Compound & Space group & Theory & Volume of the conventional unit cell [Å³] & Number of formula units Z \\
\hline
Ga2AlSb3 & Cmc2_1 & MACE-MPA-0 (machine-learned potential) & 714.2 & 4 \\